First-principles data

Sr3BiN (P63/mmc) | HSE06 | electronic part of the relative permittivity (ε_el): 8.90 | index of refraction: 2.98 | birefringence: 0.171 | normal-incidence reflectance below the band gap: 0.248 | α_el: 25.2 Å³ per formula unit
SrSn3S4 (Pm, #6) | HSE06 | electronic part of the relative permittivity (ε_el): 10.4 | index of refraction: 3.23 | birefringence: 0.354 | normal-incidence reflectance below the band gap: 0.278 | α_el: 36.1 Å³ per formula unit
Cd3Te2S (P3m1, #156) | r2SCAN and r2SCAN+rVV10 | electronic part of the relative permittivity (ε_el): 7.12 | phonon contribution to the static permittivity: 3.51 | index of refraction: 2.67 | birefringence: 0.012 | normal-incidence reflectance below the band gap: 0.207 | α_el: 30.0 Å³ per formula unit
K4Au6S5 (P-62c, #190) | HSE06 | electronic part of the relative permittivity (ε_el): 4.69 | index of refraction: 2.17 | birefringence: 0.162 | normal-incidence reflectance below the band gap: 0.136 | α_el: 51.0 Å³ per formula unit
BiSbTe3 (R3m, #160) | r2SCAN and r2SCAN+rVV10 | electronic part of the relative permittivity (ε_el): 29.7 | phonon contribution to the static permittivity: 75.3 | index of refraction: 5.45 | birefringence: 1.248 | normal-incidence reflectance below the band gap: 0.476 | α_el: 36.7 Å³ per formula unit
K3BP2 (C2/c, #15) | HSE06 | electronic part of the relative permittivity (ε_el): 4.03 | index of refraction: 2.01 | birefringence: 0.475 | normal-incidence reflectance below the band gap: 0.112 | α_el: 20.4 Å³ per formula unit
Y3AgO6 (P-1) | HSE06 | electronic part of the relative permittivity (ε_el): 4.63 | index of refraction: 2.15 | birefringence: 0.418 | normal-incidence reflectance below the band gap: 0.134 | α_el: 17.6 Å³ per formula unit
Sr2Pd3O8 (C2/m, #12) | HSE06 | electronic part of the relative permittivity (ε_el): 5.48 | index of refraction: 2.34 | birefringence: 0.620 | normal-incidence reflectance below the band gap: 0.161 | α_el: 25.6 Å³ per formula unit
BaGaON (Pca21, #29) | r2SCAN | electronic part of the relative permittivity (ε_el): 4.68 | phonon contribution to the static permittivity: 21.1 | index of refraction: 2.16 | birefringence: 0.067 | normal-incidence reflectance below the band gap: 0.135 | α_el: 8.51 Å³ per formula unit
Ag2ZnSnS4 (I-42m) | HSE06 | electronic part of the relative permittivity (ε_el): 5.93 | min. optical phonon freq. (Γ point): 50 1/cm | wavenumber of the highest vibrational mode at the Brillouin zone center with TO–LO splitting: 363 1/cm
C5H12CdCl3N (Cc, #9) | r2SCAN and r2SCAN+rVV10 | electronic part of the relative permittivity (ε_el): 2.79 | phonon contribution to the static permittivity: 1.88 | index of refraction: 1.67 | birefringence: 0.048 | normal-incidence reflectance below the band gap: 0.063 | α_el: 20.5 Å³ per formula unit
Cu2AlCrO4 (P-3m1) | r2SCAN+U and HSE06 | electronic part of the relative permittivity (ε_el): 5.10 | phonon contribution to the static permittivity: 3.38 | index of refraction: 2.26 | birefringence: 0.275 | normal-incidence reflectance below the band gap: 0.149 | α_el: 11.4 Å³ per formula unit
Ag2ZrF7 (C2/c, #15) | r2SCAN and HSE06 | electronic part of the relative permittivity (ε_el): 5.51 | phonon contribution to the static permittivity: 10.0 | index of refraction: 2.35 | birefringence: 1.574 | normal-incidence reflectance below the band gap: 0.162 | α_el: 17.2 Å³ per formula unit
Ag2V2O7 (C2/m) | HSE06 | electronic part of the relative permittivity (ε_el): 5.71 | index of refraction: 2.39 | birefringence: 0.792 | normal-incidence reflectance below the band gap: 0.168 | α_el: 23.6 Å³ per formula unit
Cu2GaAlS4 (I-4, #82) | r2SCAN | electronic part of the relative permittivity (ε_el): 6.65 | phonon contribution to the static permittivity: 2.11 | index of refraction: 2.58 | birefringence: 0.013 | normal-incidence reflectance below the band gap: 0.195 | α_el: 23.0 Å³ per formula unit
Sc2Ge2O7 (Fd-3m) | HSE06 | electronic part of the relative permittivity (ε_el): 4.08 | index of refraction: 2.02 | birefringence: 0.000 | normal-incidence reflectance below the band gap: 0.114 | α_el: 13.4 Å³ per formula unit [experiment: Sc2Ge2O7 (C2/m): refractive index 1.847]
Ag3In(PO4)2 (C2/m, #12) | r2SCAN (remark: has imaginary modes) | electronic part of the relative permittivity (ε_el): 3.62 | index of refraction: 1.90 | birefringence: 0.033 | normal-incidence reflectance below the band gap: 0.097 | α_el: 19.7 Å³ per formula unit | highest polar longitudinal optical phonon frequency: 1147 1/cm
Li3AlF6 (Pna21) | HSE06 | electronic part of the relative permittivity (ε_el): 1.91 | index of refraction: 1.38 | birefringence: 0.009 | normal-incidence reflectance below the band gap: 0.026 | α_el: 5.19 Å³ per formula unit [experiment: refractive index 1.3714]
BaCa3Si10O6N12 (P1, #1) | r2SCAN | electronic part of the relative permittivity (ε_el): 3.66 | phonon contribution to the static permittivity: 7.31 | index of refraction: 1.91 | birefringence: 0.046 | normal-incidence reflectance below the band gap: 0.098 | α_el: 43.4 Å³ per formula unit
CoMnS3 (P-1, #2) | HSE06 | electronic part of the relative permittivity (ε_el): 13.4 | index of refraction: 3.66 | birefringence: 0.690 | normal-incidence reflectance below the band gap: 0.326 | α_el: 15.8 Å³ per formula unit
V3O3(PO4) (R3m, #160) | r2SCAN+U and HSE06 (remark: has imaginary modes) | electronic part of the relative permittivity (ε_el): 3.97 | index of refraction: 1.99 | birefringence: 0.058 | normal-incidence reflectance below the band gap: 0.110 | α_el: 15.3 Å³ per formula unit | highest polar longitudinal optical phonon frequency: 1169 1/cm
sodalite (Na4Al3Si3O12Cl) | r2SCAN | electronic part of the relative permittivity (ε_el): 2.21 | phonon contribution to the static permittivity: 2.59 | index of refraction: 1.49 | birefringence: 0.000 | normal-incidence reflectance below the band gap: 0.038 | α_el: 23.9 Å³ per formula unit [experiment: refractive index 1.48 (sodalite, at 589 nm, mean index)]
WP2O7 (Pa-3, #205) | HSE06 | electronic part of the relative permittivity (ε_el): 2.98 | index of refraction: 1.73 | birefringence: 0.000 | normal-incidence reflectance below the band gap: 0.071 | α_el: 13.5 Å³ per formula unit
NaLuCl4 (Pbcn, #60) | HSE06 | electronic part of the relative permittivity (ε_el): 2.71 | index of refraction: 1.65 | birefringence: 0.038 | normal-incidence reflectance below the band gap: 0.060 | α_el: 13.5 Å³ per formula unit
NaAlMo2O8 (C2/c) | HSE06 | electronic part of the relative permittivity (ε_el): 3.04 | index of refraction: 1.74 | birefringence: 0.026 | normal-incidence reflectance below the band gap: 0.074 | α_el: 16.2 Å³ per formula unit
La4Bi2O9 (P1, #1) | HSE06 | electronic part of the relative permittivity (ε_el): 3.82 | index of refraction: 1.95 | birefringence: 0.109 | normal-incidence reflectance below the band gap: 0.104 | α_el: 34.5 Å³ per formula unit
Mn2Zr3Se8 (C2/m, #12) | r2SCAN+rVV10 and PBEsol+U | electronic part of the relative permittivity (ε_el): 12.1 | phonon contribution to the static permittivity: 24.1 | index of refraction: 3.48 | birefringence: 0.446 | normal-incidence reflectance below the band gap: 0.306 | α_el: 59.4 Å³ per formula unit
dipotassium trimolybdate (K2Mo3O10) (C2/c, #15) | r2SCAN | electronic part of the relative permittivity (ε_el): 3.15 | phonon contribution to the static permittivity: 5.36 | index of refraction: 1.77 | birefringence: 0.088 | normal-incidence reflectance below the band gap: 0.078 | α_el: 24.3 Å³ per formula unit
Zr2FeNiSb2 (R3m, #160) | HSE06 | electronic part of the relative permittivity (ε_el): 17.6 | index of refraction: 4.19 | birefringence: 0.013 | normal-incidence reflectance below the band gap: 0.378 | α_el: 22.9 Å³ per formula unit
MnSc2TiO6 (R3, #146) | HSE06 | electronic part of the relative permittivity (ε_el): 4.53 | index of refraction: 2.13 | birefringence: 0.062 | normal-incidence reflectance below the band gap: 0.130 | α_el: 14.6 Å³ per formula unit
Sn2TeS3 (C2/m) | r2SCAN and r2SCAN+rVV10 | electronic part of the relative permittivity (ε_el): 8.74 | phonon contribution to the static permittivity: 7.21 | index of refraction: 2.96 | birefringence: 0.390 | normal-incidence reflectance below the band gap: 0.244 | α_el: 26.5 Å³ per formula unit
BiAsO3 (P21/c, #14) | r2SCAN and r2SCAN+rVV10 | electronic part of the relative permittivity (ε_el): 5.11 | phonon contribution to the static permittivity: 13.7 | index of refraction: 2.26 | birefringence: 0.094 | normal-incidence reflectance below the band gap: 0.149 | α_el: 10.3 Å³ per formula unit